Cu2In2Te3S (space group C2), interstitial H / the study of a defect (r2SCAN+rVV10, against HSE06's band edges) / defect formation energy at mid-gap under the most favorable growth conditions 1.73 eV
Cu2MgTiTe4 (space group P-42m), interstitial H / the study of a defect (r2SCAN+rVV10, against HSE06's band edges) / defect formation energy at mid-gap under the most favorable growth conditions 1.77 eV
SnCdAg$_2$Se$_3$S (space group Cm, monoclinic), F in an interstitial position / the study of a defect (r2SCAN+rVV10, against HSE06's band edges) / defect formation energy at mid-gap under the most favorable growth conditions 0.71 eV / energy to form the interstitial from its elemental reservoir at a mid-gap Fermi level -2.42 eV